Calculated properties

Task: estimate the r2SCAN+rVV10 result for O13Pb4TeZr3 (R3m).
Answer: unit cell volume (hexagonal axes, 63 atoms) 920.4 Å³

Task: estimate the MACE-MPA-0 (machine-learned potential) result for AuCoCu (P3m1).
Answer: unit cell volume 42.13 Å³ and number of formula units Z 1

Q: What does DFT-PBE give for Ge2NiPt3Si2 (Pm)?
A: The cell volume V is 123.0 Å³, the number of atoms in the cell is 8 and the volume per atom is 15.37 Å³.

Task: estimate the SevenNet-0 (machine-learned potential) result for SiSn (F-43m).
Answer: unit cell volume 221.7 Å³ and number of formula units Z 4

Q: What does DFT-r2SCAN give for CaN2SnZn (R-3m)?
A: The conventional cell volume (hexagonal axes, Z = 6) is 469.2 Å³.

Task: estimate the DFT-PBE result for Ge2Pd3PtSi2 (Pm).
Answer: cell volume V 127.3 Å³ and number of atoms in the cell 8

Q: What does rev-vdW-DF2 give for rhombohedral tungsten disulfide?
A: The unit-cell volume (hexagonal axes) is 161.7 Å³ and the number of formula units Z is 3.

Task: estimate the r2SCAN+rVV10 result for Lu(ClO4)3·3H2O (P-1).
Answer: unit cell volume (Z = 2) 550.0 Å³

Q: What does r2SCAN+D3(BJ) give for YFAt2 (Cm)?
A: The cell volume (Z = 2) is 238.4 Å³ and the volume per atom is 29.80 Å³.

Q: What does SG4 give for CdPd2Y3 (P4/mmm)?
A: The unit cell volume (6 atoms) is 133.4 Å³ and the volume per atom is 22.23 Å³.

Task: estimate the DFT-r2SCAN result for Cm3Si2S8Br (C2/c).
Answer: cell volume (56 atoms) 1286 Å³

Task: estimate the HSEsol result for GaHfMg2 (P4/mmm).
Answer: cell volume V (Z = 1) 75.00 Å³

Task: estimate the DFT-r2SCAN result for LuAgMg4S6 (Fddd).
Answer: conventional cell volume (Z = 8) 1790 Å³

Q: What does DFT-r2SCAN give for Ir2Ni3OsPt2 (Pmm2)?
A: The volume of the conventional unit cell is 105.8 Å³, the number of formula units Z is 1 and the volume per atom is 13.23 Å³.

Q: What does DFT-HSE06 give for rubidium tetraperoxotantalate (Rb3Ta(O2)4) (I-42m)?
A: The cell volume V (24 atoms) is 415.9 Å³.

Task: estimate the r2SCAN+rVV10 result for AgCd2InSe4 (I-42m).
Answer: cell volume 448.0 Å³ and number of atoms in the cell 16